Simulation summary

* MgMnSiO4 [Pnma, no. 62], for T = 300 K: r2SCAN+U lattice thermal conductivity 6.0 W/(m·K), lattice thermal conductivity κ_l in the absence of isotopic disorder 6.1 W/(m·K), κ_L at 100 nm grain size 4.4 W/(m·K), thermal diffusivity α (lattice only) 2.3 mm²/s, C_V 2.62 MJ/(m³ K), heat-capacity-weighted anharmonic phonon linewidth as a percentage of frequency 1.7
* V4Co5Sb5 [I-4, no. 82], for T = 600 K: r2SCAN meta-GGA lattice thermal conductivity 5.9 W/(m·K), lattice thermal conductivity κ_l in the absence of isotopic disorder 5.9 W/(m·K), κ_L at 100 nm grain size 3.7 W/(m·K), thermal diffusivity α (lattice only) 2.4 mm²/s, C_V 2.42 MJ/(m³ K), heat-capacity-weighted anharmonic phonon linewidth as a percentage of frequency 1.1
* Ba2SiS4 [P2_1/m, no. 11], for T = 300 K: r2SCAN+rVV10 lattice thermal conductivity κ_L in the a direction 1.1 W/(m·K), κ_lat (b axis) 1.4 W/(m·K), lattice thermal conductivity along the c axis 1.4 W/(m·K)
* AgAuAl2O4 [P-6m2, no. 187], for T = 300 K: r2SCAN meta-GGA lattice thermal conductivity 37 W/(m·K), lattice thermal conductivity κ_l in the absence of isotopic disorder 37 W/(m·K), κ_L at 100 nm grain size 23 W/(m·K), thermal diffusivity α (lattice only) 13 mm²/s, C_V 2.75 MJ/(m³ K), heat-capacity-weighted anharmonic phonon linewidth as a percentage of frequency 0.85
* Fe2SeS [P4mm, no. 99], for T = 300 K: r2SCAN+rVV10 lattice thermal conductivity κ_L in the a direction 8.9 W/(m·K), κ_lat (b axis) 8.9 W/(m·K), lattice thermal conductivity along the c axis 1.6 W/(m·K)
* BiNi2BP2O10 [P2_1/m, no. 11], for T = 300 K: r2SCAN+U lattice thermal conductivity 3.1 W/(m·K), lattice thermal conductivity κ_l in the absence of isotopic disorder 3.1 W/(m·K), κ_L at 100 nm grain size 2.2 W/(m·K), thermal diffusivity α (lattice only) 1.3 mm²/s, C_V 2.49 MJ/(m³ K), heat-capacity-weighted anharmonic phonon linewidth as a percentage of frequency 2.2
* K2NaBP2 [C2/m, no. 12], for T = 300 K: r2SCAN+rVV10 lattice thermal conductivity κ_L in the a direction 0.82 W/(m·K), lattice thermal conductivity along the c axis 1.1 W/(m·K)
* TlAlF4 [C2/c, no. 15], for T = 300 K: r2SCAN meta-GGA lattice thermal conductivity κ_L in the a direction 0.96 W/(m·K), κ_lat (b axis) 3.2 W/(m·K), lattice thermal conductivity along the c axis 3.5 W/(m·K)
* SrPdPt2O6 [Cmmm], at 300 K: r2SCAN meta-GGA lattice thermal conductivity 39 W/(m·K), lattice thermal conductivity κ_l in the absence of isotopic disorder 40 W/(m·K), κ_L at 100 nm grain size 17 W/(m·K), thermal diffusivity α (lattice only) 15 mm²/s, C_V 2.53 MJ/(m³ K), heat-capacity-weighted anharmonic phonon linewidth as a percentage of frequency 0.46
* Mg3MoN3 [Cmcm, no. 63], for T = 300 K: r2SCAN meta-GGA lattice thermal conductivity κ_L in the a direction 9.5 W/(m·K), κ_lat (b axis) 8.4 W/(m·K), lattice thermal conductivity along the c axis 10 W/(m·K)
* ScAlCr2O6 [R3, no. 146], for T = 300 K: r2SCAN+U lattice thermal conductivity κ_L in the a direction 21 W/(m·K), κ_lat (b axis) 21 W/(m·K), lattice thermal conductivity along the c axis 21 W/(m·K)
* MnGa2Se2S2 [P1, no. 1], for T = 600 K: r2SCAN meta-GGA lattice thermal conductivity 3.9 W/(m·K), lattice thermal conductivity κ_l in the absence of isotopic disorder 3.9 W/(m·K), κ_L at 100 nm grain size 2.4 W/(m·K), thermal diffusivity α (lattice only) 2.3 mm²/s, C_V 1.72 MJ/(m³ K), heat-capacity-weighted anharmonic phonon linewidth as a percentage of frequency 2.6
* BiCr3(BO3)4 [R32, no. 155], for T = 300 K: r2SCAN+U lattice thermal conductivity 9.2 W/(m·K), lattice thermal conductivity κ_l in the absence of isotopic disorder 9.2 W/(m·K), κ_L at 100 nm grain size 6.3 W/(m·K), thermal diffusivity α (lattice only) 3.5 mm²/s, C_V 2.60 MJ/(m³ K), heat-capacity-weighted anharmonic phonon linewidth as a percentage of frequency 0.97
* ScNbIr2Bi2 [Pmn2_1, no. 31], for T = 300 K: r2SCAN meta-GGA lattice thermal conductivity 8.7 W/(m·K), lattice thermal conductivity κ_l in the absence of isotopic disorder 8.7 W/(m·K), κ_L at 100 nm grain size 4.7 W/(m·K), thermal diffusivity α (lattice only) 4.7 mm²/s, C_V 1.83 MJ/(m³ K), heat-capacity-weighted anharmonic phonon linewidth as a percentage of frequency 0.56
* CaPdSeO6 [P312, no. 149], for T = 300 K: r2SCAN meta-GGA lattice thermal conductivity 15 W/(m·K), lattice thermal conductivity κ_l in the absence of isotopic disorder 16 W/(m·K), κ_L at 100 nm grain size 9.7 W/(m·K), thermal diffusivity α (lattice only) 6.3 mm²/s, C_V 2.45 MJ/(m³ K), heat-capacity-weighted anharmonic phonon linewidth as a percentage of frequency 0.68
* trirutile Ta2VO6, for T = 300 K: r2SCAN+U lattice thermal conductivity κ_L in the a direction 10 W/(m·K), κ_lat (b axis) 10 W/(m·K), lattice thermal conductivity along the c axis 8.5 W/(m·K)